Calculated properties

Compound  Space group  Theory  Remark  Result
BeAgGaS3  P-1  LDA  -  cell volume 226.0 Å³; number of atoms in the cell 12
MnNbBr6  P312  r²SCAN+U+rVV10  -  cell volume 232.8 Å³; number of formula units Z 1; volume per atom 29.10 Å³
GeOF2  P3121  HSE06  -  cell volume (12 atoms) 195.2 Å³
Sc2TiSi  I4/mmm  r²SCAN  -  cell volume 149.2 Å³; number of formula units Z 2; volume per atom 18.65 Å³
Mg2ZrO4  C2/m  optB88-vdW  -  cell volume 182.8 Å³; number of formula units Z 2
Ba2SrZn2  P-3m1  MACE-MPA-0 (machine-learned potential)  -  cell volume (Z = 1) 194.8 Å³; volume per atom 38.97 Å³
pyrite-type MgTe2  Pa-3  r²SCAN  -  cell volume 354.7 Å³; number of atoms in the cell 12; volume per atom 29.56 Å³
CaRuSn  P4/nmm  HSE12s  -  cell volume 142.5 Å³; number of formula units Z 2
SrMg2Rh  Cmcm  PBEsol  -  cell volume (Z = 4) 379.3 Å³
GaAl3P2As2  R3m  LDA  -  cell volume (hexagonal axes) 508.3 Å³; number of formula units Z 3
RbAuS  P-6m2  LDA  -  cell volume 74.98 Å³; number of atoms in the cell 3
Sc4Zr5  I4/mmm  r²SCAN+D3(BJ)-ATM  -  cell volume 422.5 Å³; number of atoms in the cell 18; volume per atom 23.47 Å³
rock-salt AlP  Fm-3m  BLYP  -  cell volume (8 atoms) 140.7 Å³
CdScAsSe  R3m  LDA  -  cell volume (hexagonal axes, Z = 3) 325.9 Å³
TiMo2TaS8  P-6m2  GFN1-xTB (tight binding)  doubtful: it relaxed to a cell whose proportions differ from the given one's by over 8%  cell volume 209.5 Å³; number of atoms in the cell 12
Cd3SnTe4  Pm-3m  CHGNet 0.3.0 (machine-learned potential)  -  cell volume 239.9 Å³; number of atoms in the cell 8
Mg2Cd2TeSe3  Fmm2  HSE06  -  cell volume 935.6 Å³; number of formula units Z 4
TiWS3Se  P3m1  LDA  -  cell volume 106.9 Å³; number of formula units Z 1; volume per atom 17.82 Å³
CsRbCa2P2  P4mm  r²SCAN+rVV10  -  cell volume 199.7 Å³; number of atoms in the cell 6
La3Ag3Bi4  I-43d  r²SCAN+rVV10  -  cell volume (Z = 4) 1109 Å³
CoPd2Ge8  P-1  PBEsol  -  cell volume (11 atoms) 191.1 Å³
V3Mn4Al  Pmmm  r²SCAN  -  cell volume 108.5 Å³; number of atoms in the cell 8
Li2PuBr6  P-31c  r²SCAN+rVV10  -  cell volume 504.4 Å³; number of formula units Z 2
cubic Li3Bi  -  r²SCAN+D3(BJ)  -  cell volume (16 atoms) 292.0 Å³; volume per atom 18.25 Å³
Hf3Si2  P4/mbm  revPBE  -  cell volume 184.0 Å³; number of atoms in the cell 10
Ba6PtTi5O18  P3m1  HSE06  -  cell volume (30 atoms) 397.8 Å³; volume per atom 13.26 Å³
Cd5S3Se2  I-4m2  Stillinger-Weber (force field)  -  cell volume (20 atoms) 519.0 Å³
Ca3CrN3H  P63/m  r²SCAN+rVV10  -  cell volume (Z = 2) 223.0 Å³; volume per atom 13.94 Å³
DyPtSn  P-62m  r²SCAN  -  cell volume 193.4 Å³; number of atoms in the cell 9; volume per atom 21.49 Å³
NiPt  R-3m  LDA  -  cell volume (hexagonal axes) 76.44 Å³; number of atoms in the cell 6
Cs3AsBr3Cl3  R3c  r²SCAN+rVV10  -  cell volume (hexagonal axes, Z = 6) 2359 Å³; volume per atom 39.32 Å³
Tl24PbZn7Cl40  I-4m2  HSEsol  -  cell volume 3999 Å³; number of formula units Z 2